Computed values

With DFT-r2SCAN, we obtain for Zn₄V₂O₉ (space group P2₁) an optical permittivity ε_opt of 4.27, an ε0 − ε∞ of 8.54, an index of refraction of 2.07, an optical birefringence of 0.048, an electronic zero-frequency reflectivity R(0) of 0.121 and an electronic polarizability of 22.5 Å³ per formula unit.
Calculations on La₂GeTe (space group Pmmn) with r2SCAN+rVV10 yield a L* (CIELAB colour) of 65, a CIELAB a* of 0.00, a b* of -1 and a CIELAB chroma of 1.
Calculations on a neutral Sr interstitial in SrRhCoO6 (space group P312) (27-atom cell) with DFT-r2SCAN yield a total spin magnetic moment of the cell of 3.976 μB and a maximum local spin moment of 0.756 μB.
Calculations on Cu3MoO5(SO4) (space group Pnma) with r2SCAN+U yield a S quadrupolar coupling constant CQ (absolute value) of 0.566 MHz and a maximum sulfur nuclear quadrupole resonance (NQR) frequency of 0.299 MHz.
With DFT-r2SCAN, we obtain for Sr₇TiN₆ (space group Pbcn) a distance to the convex hull of 0.0 meV/atom, an atomisation energy per atom of 4.26 eV/atom and a mass density of 4.63 g/cm3.
With r2SCAN+rVV10, we obtain for the (301) facet of KAg₂SbS₄ (space group I4̄2m) (remark: perhaps lowered by a distortion) a surface energy σ of 0.38 J/m2.
Calculations on electrons in TiO(SO₄) (space group C2/c) with r2SCAN + spin-orbit coupling yield a (S²σ/τ)_max at T = 300 K of 16 ×10¹⁰ W/(m K² s), a (S²σ/τ)_max at T = 600 K of 23 ×10¹⁰ W/(m K² s) and a (S²σ/τ)_max at T = 900 K of 24 ×10¹⁰ W/(m K² s).
Calculations on K₆OCl₄ (space group R3̄c) with r2SCAN+rVV10 yield a formation energy from the elements of -1.99 eV/atom.
With DFT-r2SCAN, we obtain for Ag₇Au₃Zn (space group P3m1) an average QTAIM atomic volume of Ag of 17.4 Å^3, an average QTAIM atomic volume of Au of 21.0 Å^3 and an average QTAIM atomic volume of Zn of 13.0 Å^3.
With DFT-HSE06, we obtain for Na₂LiIrBr₆ (space group R3) a calculated smallest direct band-gap energy Eg,dir of 3.42 eV, a calculated Eg (with SOC) of 3.25 eV and a calculated minimum direct band gap with spin-orbit coupling of 3.25 eV.
With DFT-r2SCAN, we obtain for the (101) facet of YOF (space group Pnma) (outermost layer F, subsurface F, from the bulk band edges) a valence band maximum below the vacuum level of 7.13 eV.
As measured, AlOCl (Pmmn) has a density of 2.6 g/cm³ (powder, X-ray density, X-ray diffraction). Calculations on AlOCl (space group Pca21) with r2SCAN+rVV10 yield a distance to the convex hull of 40 meV/atom, an atomisation energy per atom of 5.29 eV/atom and a mass density of 2.37 g/cm3.